Simulation summary

* orthorhombic Y₃AgGa [Cmcm, #63]: DFT (r2SCAN) magnetic moment 0.00 μB per formula unit
* monoclinic Zr₃TiGe₂O₁₂ [C2, #5]: PBE0 magnetic moment 0.00 μB per formula unit
* monoclinic Na₄Pt₄Cu₃Ag [C2/m, #12]: DFT (r2SCAN) magnetic moment 0.00 μB per formula unit
* Li3CeU3Se8 [R-3m]: r²SCAN+rVV10 magnetic moment 9.0 μB per formula unit
* Na3In2(PO4)3 [C2/c]: DFT (r2SCAN) magnetic moment 0.00 μB per formula unit
* SnVS4 [P2/m]: AM05+SOC (remark: another spin order may be lower) magnetic moment 0.69 μB per formula unit
* tetragonal KAuSe₂ [P4/mbm, #127]: DFT (r2SCAN) magnetic moment 0.00 μB per formula unit
* triclinic Au(SO₃)Cl [P-1, #2]: r²SCAN+rVV10 magnetic moment 0.00 μB per formula unit
* trigonal SrW₃ [P-3m1, #164]: DFT (r2SCAN) (remark: the magnetic order is undecided) magnetic moment 0.02 μB per formula unit
* CaCu5-type LaCo5 [P6/mmm]: rVV10 magnetic moment 6.58 μB per formula unit
* tetragonal Hf₂Ni₉Al [P4/mmm, #123]: DFT (r2SCAN) magnetic moment 0.50 μB per formula unit
* Mn4VO8 [C2/m]: DFT (r2SCAN) (remark: another spin order may be lower) magnetic moment 17.00 μB per formula unit
* monoclinic Sr₄AgO₄(O₂) [C2/c, #15]: DFT (r2SCAN) magnetic moment 0.00 μB per formula unit
* L12 FePt3 [Pm-3m]: DFT (PBEsol) (remark: not the ground state) magnetic moment 4.27 μB per formula unit
* rhombohedral V₄MnNiIrSn [R-3m, #166]: DFT (r2SCAN) (remark: the magnetic order is undecided) magnetic moment 0.11 μB per formula unit
* tetragonal La₇Mn₂Al [P4/mbm, #127]: DFT (PBE) (remark: another spin order may be lower) magnetic moment 4.47 μB per formula unit
* tetragonal ZnAl₂GeN₄ [I-42m, #121]: r²SCAN+D4 magnetic moment 0.00 μB per formula unit
* triclinic C₁₀H₂CuF₁₂O₄ [P-1, #2]: DFT (LDA) magnetic moment 1.00 μB per formula unit
* monoclinic GdWN₃ [P2₁/m, #11]: DFT (r2SCAN) magnetic moment 0.00 μB per formula unit
* FeHfTaO6 [P42nm]: DFT (PBE) magnetic moment 0.00 μB per formula unit
* cubic LiSc₂Ir [Fm-3m, #225]: DFT (r2SCAN) magnetic moment 0.00 μB per formula unit
* KMg2RhSb3O11(OH) [P-1]: DFT (r2SCAN) magnetic moment 0.00 μB per formula unit
* rhombohedral Ba₂MgC₆O₆N₆ [R-3, #148]: hybrid DFT (HSE06) magnetic moment 0.00 μB per formula unit
* tetragonal Sc₉As₅O₅ [P4/n, #85]: r²SCAN+rVV10 magnetic moment 0.00 μB per formula unit